First-principles data

tin-oxygen glass (33.3 at.% Sn and 66.7 at.% O), holes trapped by the film itself, site-averaged / HSE06 hybrid DFT (remark: this method failed its lab check; a learned potential made the glass) / effective correlation energy U (charge +1): -0.78 eV
zirconium-silicon-oxygen glass (16.7 at.% Zr, 16.7 at.% Si and 66.7 at.% O), phosphorus at the silicon position, site-averaged / HSE06 hybrid DFT (remark: this method failed its lab check; a learned potential made the glass; only 1 of 6 sites gave a value) / effective correlation energy U (charge 0): -1.83 eV
indium-oxygen glass (40 at.% In and 60 at.% O), palladium at the indium position, site-averaged / HSE06 hybrid DFT (remark: this method failed its lab check; a learned potential made the glass) / effective correlation energy U (charge 0): 0.27 eV / effective correlation energy U (charge -1): 1.29 eV
zirconium-aluminum-oxygen glass (18.2 at.% Zr, 18.2 at.% Al and 63.6 at.% O), carbon at the oxygen position, site-averaged / HSE06 hybrid DFT (remark: this method failed its lab check; a learned potential made the glass) / effective correlation energy U (charge +1): 0.25 eV / effective correlation energy U (charge 0): 0.43 eV / effective correlation energy U (charge -1): -0.10 eV
Si3N4 glass, iodine at the nitrogen position, site-averaged / HSE06 hybrid DFT (remark: this method failed its lab check in oxides; a learned potential made the glass; only 2 of 6 sites gave a value) / effective correlation energy U (charge +1): -1.25 eV
aluminum-oxygen glass (40 at.% Al and 60 at.% O), tin at the aluminum position, site-averaged / HSE06 hybrid DFT (remark: this method failed its lab check; a learned potential made the glass) / effective correlation energy U (charge 0): -0.45 eV
lanthanum-hafnium-oxygen glass (18.2 at.% La, 18.2 at.% Hf and 63.6 at.% O), germanium at the hafnium position, site-averaged / HSE06 hybrid DFT (remark: this method failed its lab check; a learned potential made the glass) / effective correlation energy U (charge -1): -1.49 eV